Calculated properties

Crystal, Symmetry, Case, Theory, Remark, Result
trigonal SeP2O6F2, "P-3, no. 147", -, HSE06+D3, without LO-TO splitting, highest zone-center phonon 1090 cm-1
triclinic Mo-Ga-Al compound MoGaAl, "P-1, no. 2", -, r2SCAN, -, interband ε2 (3 eV) 16; interband ε2 (5 eV) 16
Fe2RuSi, F-43m, -, r2SCAN, -, mean Bader basin volume (Fe) 10.3 Å³; mean Bader basin volume (Ru) 15.8 Å³; mean Bader basin volume (Si) 11.5 Å³
orthorhombic NGO, -, -, BLYP, the highest polar mode's, TO phonon at Γ 520 cm⁻¹
In3GaSe3S, Cm, "+1.5% uniaxial strain along [001], other dimensions held", HSE06+D3(BJ), -, lowest optical phonon at the zone centre (negative if imaginary) 45.27 cm⁻¹
tetragonal Ti-Zn-In compound Ti9ZnIn2, "P4/mmm, no. 123", -, r2SCAN, -, resistivity times mean free path along worst axis 27.3 ×10⁻¹⁶ Ω m²; spin polarisation of current 26 %
rhombohedral tin bismuth arsenide (SnBiAs2), "R3m, no. 160", -, r2SCAN+rVV10, -, formation energy 0.05 eV/atom
BiInSe3, R3m, electrons, r2SCAN + spin-orbit coupling, "The undoped crystal's own electrons and holes change the coefficient by 10 μV/K or more up to 10¹⁸ per cm³ at 600 K and up to 10¹⁹ at 900 K, and the second set's often at heavier doping and lower temperature too. Those values hang on the gap, and on giving electrons and holes the same relaxation time. r2SCAN usually makes a gap too narrow. HSE06 gives these bands a gap of 0.64 eV", highest power factor over relaxation time (300 K) 6.8 ×10¹⁰ W/(m K² s); highest power factor over relaxation time (600 K) 25 ×10¹⁰ W/(m K² s); highest power factor over relaxation time (900 K) 46 ×10¹⁰ W/(m K² s)
quartz (silicon dioxide), "P3_221, no. 154", (v_O–P_Si) defect complex, PBE0, -, binding energy (positive if they attract) (P_Si(+1) + v_O(0) → P_Si–v_O(+1)) 0.53 eV; binding energy (positive if they attract) (P_Si(0) + v_O(0) → P_Si–v_O(0)) 1.41 eV
triclinic C12H11Cl2HgNOS, "P-1, no. 2", -, r2SCAN+rVV10, -, hole mass (at 24° from the normal to the ac plane) 20 m_e; hole mass (at 11° from [101]) 22 m_e
orthorhombic tantalum manganese boride (TaMn2B4), "Immm, no. 71", -, r2SCAN + spin-orbit coupling, -, "orbital moments (spins along b, Mn) 0.045 μB"
tetragonal cesium strontium magnesium arsenide (Cs2SrMgAs2), "P-4m2, no. 115", -, r2SCAN+rVV10, -, distance to the next valence band 0.32 eV
orthorhombic Ni-Pd-Ga compound NiPd6Ga2, "Fmmm, no. 69", -, r2SCAN, -, quadrupole coupling size (Ga) 8.11 MHz; highest NQR line (Ga) 4.53 MHz
monoclinic zirconium molybdenum sulfide (ZrMoS4), "Pm, no. 6", -, r2SCAN+D3(BJ), -, lattice constant a 5.907 Å; lattice constant b 3.337 Å; lattice constant c 6.311 Å; density 4.419 g/cm³; mean distance to the nearest neighbour 2.448 Å; β of the conventional cell 107.7 °
TaN, P-62m, "Li substituting for Ta (6-fold site), 1 in 18", rev-vdW-DF2, -, density of states within about 0.4 eV of the Fermi level 0.171 states/eV per atom
tetragonal Ba-Au-Cd compound BaAuCd3, "I4mm, no. 107", -, HSE06, -, lowest optical phonon at the zone centre (negative if imaginary) 49.60 cm⁻¹
triclinic silver copper fluoride (AgCuF3), "P-1, no. 2", -, r2SCAN and HSE06, -, highest polar longitudinal frequency 551 cm-1
inverse spinel NFO (110), "Imma, no. 74", -, r2SCAN+U, -, surface ionization energy 5.60 eV
hexagonal potassium indium thorium chloride (KInThCl6), "P-62c, no. 190", -, r2SCAN+rVV10, -, magnetic moment 0.00 μB/atom
MgTi0.375Ge0.625O3, "R-3, no. 148", randomly substituted solid solution, r2SCAN, -, volume 9.9 Å³/atom
tetragonal palladium indium bismuth phosphide (Pd7InBi2P2), "I4/mmm, no. 139", -, r2SCAN, "metallic, and in good metals electrons carry most of the heat", bulk over shear modulus 3.26; longitudinal sound speed 4.11 km/s; transverse sound speed 1.92 km/s; mean sound speed 2.16 km/s; Debye temperature 240 K; minimum lattice thermal conductivity 0.62 W/(m K)
tetragonal ordered MgTe0.5S0.5, "I-42d, no. 122", -, r2SCAN+rVV10, -, density 3.16 g/cm³; energy above competing phases 55 meV/atom; cohesive energy 3.61 eV/atom
KBaAsO4, Pnma, -, HSE06, -, electronic permittivity 2.80; refractive index 1.67; birefringence 0.009; reflectance below the gap 0.064; electronic polarisability 10.6 Å³ per formula unit
monoclinic copper oxide (Cu8O7), "Cm, no. 8", 600 K, r2SCAN, -, median free path (heat carriers) 19 nm; median speed (heat carriers) 3.2 km/s; median lifetime (heat carriers) 5.7 ps